DFT results

DFT-r2SCAN run on LiReO4 (space group F-43m) finished: unit cell volume (Z = 20) = 3757 Å³, volume per atom = 31.31 Å³
WC run on Pt2Al3 (space group P-3m1) finished: conventional cell volume = 80.87 Å³, number of atoms in the cell = 5